PBE0 predicts that Lu₂Zn₅Hf₅F₃₆ [P1̄, triclinic] has a total magnetic moment per formula unit of 0.00 μB.
DFT-PBEsol predicts that neptunium phosphide [Pm3̄m, cubic] (remark: another spin order may be lower) has a net magnetic moment of 3.76 μB per formula unit.
DFT-PBE predicts that vanadium(II) selenide [Cmcm, orthorhombic] has a magnetic moment of 0.00 μB/formula unit.
r²SCAN+rVV10 gives Sn₃SbAs₂ [P3̄m1, trigonal] a total magnetic moment per formula unit of 0.00 μB.
DFT-r2SCAN gives LiNbO3-type zinc metagermanate [R3c, rhombohedral] a total spin moment per formula unit of 0.00 μB.
DFT (LDA) predicts that CuNiO₂ [C2/m, monoclinic] (remark: other calculations of this phase find no net moment) has a magnetic moment of 0.88 μB per formula unit.
DFT-PBE gives NiFe [P6̄m2, hexagonal] a net magnetic moment of 3.00 μB/formula unit.
DFT-r2SCAN gives NaTl3Cu4Te2O12 [C2/m] a total spin moment per formula unit of 0.00 μB.
DFT-r2SCAN predicts that Li₃Fe₁₃Co₃₂Sn₁₄P₂ [P4̄m2, tetragonal] has a net moment per formula unit of 77.01 μB.
r²SCAN+rVV10 predicts that Cs₂Ag₂HfTe₄ [C222, orthorhombic] has a net moment per formula unit of 0.00 μB.
DFT-PBE predicts that CaNiSb [P213] has a net magnetic moment of 0.00 μB per formula unit.
r²SCAN+rVV10 gives CaMnSn [P4/nmm, tetragonal] a magnetic moment of 0.00 μB/formula unit.